First-principles data

Compound  Symmetry  Functional  Nearest neighbours (Ni–Al) [Å]  Nearest neighbours (Ni–Ga) [Å]
Ni3Ga2Al  P4/mmm  r2SCAN  2.48  2.49